At the DFT-r2SCAN level, Ba2CaWO6 (I4/m) shows a lowest optical phonon at the zone centre (negative if imaginary) of 35.77 cm⁻¹, a mean linear thermal expansion coefficient at 300 K of 9.837 10⁻⁶/K, a thermal expansion coefficient across the c axis at 300 K of 15.62 10⁻⁶/K, a mean Grüneisen parameter at 300 K of 1.613, a heat capacity at constant pressure at 300 K of 206.3 J/(mol K) and an entropy at 298.15 K of 251.9 J/(mol K). According to PET-OMAD-S (machine-learned potential), Cd2HgS2Se (I-4m2) has a lowest optical phonon at the zone centre (negative if imaginary) of 29.98 cm⁻¹, a mean linear thermal expansion coefficient at 300 K of 4.097 10⁻⁶/K, a mean Grüneisen parameter at 300 K of 0.453, a heat capacity at constant pressure at 300 K of 141.90 J/(mol K) and an entropy at 298.15 K of 251.40 J/(mol K). According to DFT-PBEsol, Ti2La2O7 (C2/m) has a lowest optical phonon at the zone centre (negative if imaginary) of 78.21 cm⁻¹, a mean electronic relative permittivity of 4.199, a mean linear thermal expansion coefficient at 300 K of -0.577 10⁻⁶/K, a mean Grüneisen parameter at 300 K of -0.072, a heat capacity at constant pressure at 300 K of 215.6 J/(mol K) and an entropy at 298.15 K of 252.9 J/(mol K). At the PET-OMAD-S (machine-learned potential) level, PdMo (Pmma) shows a lowest optical phonon at the zone centre (negative if imaginary) of 92.33 cm⁻¹, a mean linear thermal expansion coefficient at 300 K of 7.946 10⁻⁶/K, a mean Grüneisen parameter at 300 K of 2.227, a heat capacity at constant pressure at 300 K of 47.82 J/(mol K) and an entropy at 298.15 K of 63.02 J/(mol K).